Compound, Symmetry, System, Functional, Remark, Result, lab value
YScCu₂Sn₂, "P3m1, No. 156", -, DFT (r2SCAN), -, shortest Cu–Sn distance 2.65 angstrom; shortest Sc–Cu distance 2.81 angstrom; shortest Y–Cu distance 2.88 angstrom, -
Cs₃TlCd₂Br₈, "P-3m1, No. 164", -, r2SCAN+rVV10, -, avg. Bader charge (Cs) 0.88 e; avg. Bader charge (Tl) 0.66 e; avg. Bader charge (Cd) 1.01 e; avg. Bader charge (Br) -0.66 e, -
Cs₂Cu₃SnF₁₂, "P2₁/c, No. 14", -, r2SCAN+U, -, electron occupation of the 5p subshell per tin atom 0.7; occupied Sn 5p band center relative to the valence band maximum -4.40 eV; electron occupation of the 2p subshell per fluorine atom 5.7; occupied F 2p band center relative to the valence band maximum -2.80 eV, -
Tm₂Pt, "Pnma, No. 62", -, DFT (r2SCAN), "metallic, and in good metals electrons carry most of the heat", bulk-to-shear modulus ratio 2.97; longitudinal sound velocity 3.09 km/s; vt 1.49 km/s; vm 1.67 km/s; Debye temperature (ΘD) 174 K; minimal lattice thermal conductivity (k_min) 0.41 W m⁻¹ K⁻¹, -
SrSnSi₃O₉, "P-6c2, No. 188", V(Sr) defect, r2SCAN with HSE06 band edges, further charges may be stable, ε(-/2-) − Ev 2.08 eV; Ec − ε(-/2-) 3.65 eV, -
RbNa₂B₆O₁₀Cl, "P2₁2₁2₁, No. 19", -, DFT (r2SCAN), -, splitting of the top two valence bands 0.00 eV, -
Al₅N₂P₃, "R3m, No. 160", -, HSE03, -, CBM effective mass 0.20 m0, -
Cd2SiO4, Fddd, -, DFT (r2SCAN), -, electron occupation of the 4d subshell per cadmium atom 9.9; occupied Cd 4d band center relative to the valence band maximum -6.36 eV; electron occupation of the 3p subshell per silicon atom 0.9; occupied Si 3p band center relative to the valence band maximum -3.85 eV; electron occupation of the 2p subshell per oxygen atom 5.2; occupied O 2p band center relative to the valence band maximum -2.50 eV, -
NaGaGe₂O₆ pyroxene, -, -, DFT (r2SCAN), -, electron occupation of the 4s subshell per gallium atom 0.5; occupied Ga 4s band center relative to the valence band maximum -5.78 eV; electron occupation of the 4p subshell per gallium atom 0.7; occupied Ga 4p band center relative to the valence band maximum -3.57 eV; electron occupation of the 4s subshell per germanium atom 0.5; occupied Ge 4s band center relative to the valence band maximum -7.17 eV, -
CaRu₂GeP, "I4mm, No. 107", -, DFT (r2SCAN), -, C11 247 GPa; C12 97.0 GPa; C13 72.6 GPa; C33 147 GPa; C44 63.9 GPa; C66 117 GPa, -
ZnBeTe₂, "P-4m2, No. 115", holes, HSE06+SOC, -, thermopower at 300 K for a doping level of 1e+18 cm⁻³ 376 μV K⁻¹; thermopower at 300 K for a doping level of 1e+19 cm⁻³ 205 μV K⁻¹; thermopower at 300 K for a doping level of 1e+20 cm⁻³ 97 μV K⁻¹; thermopower at 300 K for a doping level of 1e+21 cm⁻³ 28 μV K⁻¹, -
PuMoB₄, "Pbam, No. 55", -, DFT (r2SCAN), -, "electron occupation of the 2p subshell per boron atom 2.3; boron 2p band centre (filled states only, Fermi level at zero) -4.25 eV", -
Sc₂MoO₆, "P321, No. 150", "temperature: 900, bands: hse06, carriers: electrons, doping: 19", r2SCAN's bands fitted to HSE06's (with spin-orbit coupling), -, band gap used in the calculation (HSE06 with spin-orbit coupling) 3.65 eV, -
YIrGa3, Pm-3m, -, DFT (r2SCAN), -, DOS at the Fermi level 0.40 per eV per atom, -
Ti₂Co₂Al, "Immm, No. 71", -, hybrid DFT (HSE06), -, bulk modulus B 175 GPa, -
MgV₈O₂₀, "Pm, No. 6", -, r2SCAN+U+rVV10, -, V 3d projected DOS at the Fermi level (states/eV per V atom) 0.27; O 2p projected DOS at the Fermi level (states/eV per O atom) 0.017, -
Bi₅MnFe₄O₁₅, "P1, No. 1", -, r2SCAN+U, -, magnetic moment per atom 0.00 μ_B/atom, -
CsTl₂F₇, "Cmmm, No. 65", -, r2SCAN shifted to the HSE06 gap, -, direct absorption onset at α = 1 μm⁻¹ 4.54 eV; theoretical offset of the absorption onset above the band gap 0.66 eV; direct absorption onset at α = 10 μm⁻¹ 5.11 eV; α_dir(589 nm) 0.00 per μm; η_max of an ideal 0.5 μm thick solar cell (direct transitions only) 0.0 %, -
Mg₂GaAl₂, "Cmmm, No. 65", -, DFT (r2SCAN), -, product of resistivity and electron mean free path along the least favourable axis 9.02 ×10⁻¹⁶ Ω m², -
"glassy silicon-nitrogen-hydrogen (64 at.% Si, 9 at.% N and 27 at.% H, 2.093 g/cc)", -, -, r2SCAN+rVV10, a learned potential made the glass, harmonic phonon specific heat at 100 K 0.306 J g⁻¹ K⁻¹; harmonic phonon specific heat at 150 K 0.481 J g⁻¹ K⁻¹; harmonic phonon specific heat at 200 K 0.625 J g⁻¹ K⁻¹; harmonic phonon specific heat at 250 K 0.738 J g⁻¹ K⁻¹; harmonic phonon specific heat at 300 K 0.823 J g⁻¹ K⁻¹; harmonic phonon specific heat at 400 K 0.940 J g⁻¹ K⁻¹, -
wolframite-type NiMoO₄, -, (001)-plane biaxial strain: -3%, MACE-MPA-0+D3(BJ) (machine-learned potential), not the ground state, cell volume per atom 10.5 Å3/atom, -
ZrPtGa2, Cmcm, -, DFT (r2SCAN), -, "electron occupation of the 4p subshell per gallium atom 2.3; gallium 4p band centre (filled states only, Fermi level at zero) -4.13 eV", -
TlBe₂F₅, "C2/c, No. 15", electrons, HSE06+SOC, -, thermopower at 300 K for a doping level of 1e+18 cm⁻³ -468 μV K⁻¹; thermopower at 300 K for a doping level of 1e+19 cm⁻³ -274 μV K⁻¹; thermopower at 300 K for a doping level of 1e+20 cm⁻³ -111 μV K⁻¹, -
Zr₂BiN, "P6₃/mmc, No. 194", cell parameters taken from Zr₂InN, AM05, -, electronic density of states near the Fermi level (within about 0.2 eV) 0.518 states/eV per atom, -
glassy Si₀.₇₇Al₀.₁₅Na₀.₀₈O₁.₈₁, -, -, DFT (r2SCAN), a learned potential made the glass, low-frequency dielectric constant 4.353, -
RbO (001) [Immm] grown on K₂MgH₄ (001) [I4/mmm], -, -, r2SCAN+rVV10, -, work of interfacial separation 0.129 J m-2; smallest cross-interface atomic separation 2.83 angstrom; interfacial dipole 0.319 eV, -
Ti₅Ir₃, "Im-3m, No. 229", -, DFT-PBEsol, -, wavenumber of the lowest-lying optical phonon at the Brillouin zone centre (negative if imaginary) 106.4 1/cm, -
TiSn2O4, P42/mbc, Nb on Ti's site, DD-RSH-CAM, -, ε(+/0) − Ev 1.39 eV; Ec − ε(+/0) 0.93 eV, -
L21 ScCu₂In, -, -, DFT (r2SCAN), -, DOS at the Fermi level 0.36 per eV per atom, -
ZnSiAs2, P-4m2, -, Boltzmann equation in r2SCAN+rVV10, -, "wave-like tunneling fraction of the lattice thermal conductivity at 300 K from the Boltzmann transport equation with r2SCAN 0.16 %; κL anisotropy (max/min) at 300 K from the r²SCAN phonon BTE 1.39; lowest directional κL at 300 K (r2SCAN, phonon BTE) 23.48 W m⁻¹ K⁻¹; average relative linewidth ⟨Γ/ω⟩ at 300 K from the r2SCAN phonon Boltzmann equation 0.50 %; isotropic average of the lattice thermal conductivity tensor at 300 K (Boltzmann transport, r2SCAN meta-GGA) 29.60 W m⁻¹ K⁻¹", ZnSiAs2 (I-42d): thermal conductivity 0.14 W/(cm K) (300 K)
ZnSn(SO₄)₃, "R3c, No. 161", -, DFT (r2SCAN), -, first-order pressure coefficient of the electronic gap 218 meV/GPa; theoretical hydrostatic deformation potential of the gap (dE_g/dlnV) -7.97 eV; theoretical change in the smallest direct energy gap per unit volumetric strain -7.97 eV; modulus of hydrostatic compression 36.5 GPa, -
NdInOSe₂, "P4/nmm, No. 129", 4.5 GPa, PET-OMat-S (machine-learned potential), -, cell volume per atom 21.5 Å3/atom, -